With r2SCAN, we obtain for monoclinic Sr2PdIrO6 [C2/m] a compression modulus of 125 GPa. With r2SCAN, we obtain for TiAl3 [P63/mmc] a compression modulus of 114 GPa. Measurements on TiAl3 (tI8, I4/mmm) find a bulk modulus of 105.6 GPa (polycrystal, average of single-crystal constants). Calculations on monoclinic V4Mo3Cr2 [C2/m] with r2SCAN yield a compression modulus of 237 GPa. Calculations on tetragonal LaAlN2 [I-42d] with r2SCAN yield a compression modulus of 140 GPa. Calculations on HfNiPdAl [P63mc] with r2SCAN yield a compression modulus of 166 GPa. Calculations on rhombohedral GdYN2 [R-3m] with r2SCAN yield a compression modulus of 165 GPa. Calculations on tetragonal SrRhN [P4_2/mmc] with r2SCAN yield a compression modulus of 107 GPa. With r2SCAN, we obtain for tetragonal ScPtAl5 [P4/mmm] a compression modulus of 110 GPa.